CsRb2Na3I6 (C2/m, no. 12)
functional: r2SCAN+rVV10
unit cell volume (24 atoms): 988.8 Å³